First-principles data

L10 TiGa by r2SCAN -> electron phonon coupling lambda 0.34, three lowest branches share of lambda 51 %, superconducting temperature 0.00 K, superconducting temperature anisotropic 0.42 K, Sommerfeld coefficient with phonon enhancement 3.8 mJ/(K² mol of formula units), states of both spins at Fermi level 0.61 per eV per atom
triclinic GaPSeS3 (space group No. 1) by HSE06 -> electronic permittivity 5.21, refractive index 2.28, birefringence 0.073, reflectance below the gap 0.153, electronic polarisability 20.0 Å³ per formula unit
triclinic MgIn2VO6 (space group No. 1), at 600 K by r2SCAN+U -> lattice thermal conductivity 3.7 W/(m K), isotopically pure lattice thermal conductivity 3.7 W/(m K), lattice thermal conductivity in 100 nm grains 2.8 W/(m K), lattice thermal diffusivity 1.1 mm²/s, isochoric heat capacity 3.43 MJ/(m³ K), heat capacity weighted anharmonic linewidth percent of frequency 4.8
MgZnSe2 (space group P-4m2), Zn vacancy by HSE06 -> emission width at 300 K (electron capture at charge -1) 0.38 eV